Simulation summary

[SevenNet-l3i5 (machine-learned potential)] WAg [Cmme] (remark: doubtful: it relaxed to a cell whose proportions differ from the given one's by over 8%): conventional cell volume = 136.3 Å³, number of formula units Z = 4